DFT results

CmVO4 [I4_1/a] was studied in r²SCAN+U, where its unit-cell volume (24 atoms) equals 303.1 Å³.
Within PBEsol, V2Cu [P-3m1] is found to have a volume of the unit cell (Z = 2) of 75.30 Å³ and a volume per atom of 12.55 Å³.
Within PBE, K4ZnP2 [R-3m] is found to have a unit cell volume (hexagonal axes, Z = 3) of 733.7 Å³.
RuTa2(P2O7)3 [P2_1/c] was studied in r2SCAN, where its conventional cell volume (60 atoms) equals 795.6 Å³ and its volume per atom equals 13.26 Å³.
Within PBEsol, SrCd2O3 [Immm] is found to have a unit cell volume (12 atoms) of 178.4 Å³.
Within r2SCAN, LuRu2BP [Cmcm] is found to have a conventional cell volume (20 atoms) of 291.8 Å³ and a volume per atom of 14.59 Å³.
AlIn5N6 [R3] was studied in LDA, where its cell volume V (hexagonal axes, Z = 3) equals 506.4 Å³ and its volume per atom equals 14.07 Å³.
Within r2SCAN, Y5PdGe2 [Cmcm] is found to have a volume of the unit cell (Z = 4) of 808.3 Å³ and a volume per atom of 25.26 Å³.
Within r2SCAN, NiAgCu2 [P2/m] is found to have a cell volume V (Z = 1) of 50.62 Å³.
Within PET-OMat-S (machine-learned potential), Co3IrGe4 [Pm] (remark: doubtful: it relaxed to a cell whose proportions differ from the given one's by over 8%) is found to have a unit-cell volume (8 atoms) of 112.4 Å³.
wurtzite-derived magnesium germanium nitride was studied in vdW-DF-cx, where its unit cell volume equals 194.4 Å³, its number of formula units Z equals 4 and its volume per atom equals 12.15 Å³.
Rb2CoO3 [Cmcm] was studied in PBE, where its unit cell volume equals 494.4 Å³, its number of atoms in the cell equals 24 and its volume per atom equals 20.60 Å³.
Within PBE, RbO4I [F-43m] is found to have a volume of the unit cell of 624.6 Å³, a number of formula units Z of 4 and a volume per atom of 26.02 Å³.
Within PBEsol, CoNiInSb [Pmma] is found to have a unit-cell volume (Z = 2) of 133.8 Å³.
CrZnAl2 [I4/mmm] was studied in r2SCAN, where its cell volume V (8 atoms) equals 116.8 Å³.
B11 TiAg was studied in PET-OMAD-S (machine-learned potential), where its cell volume V (Z = 2) equals 66.07 Å³ and its volume per atom equals 16.52 Å³.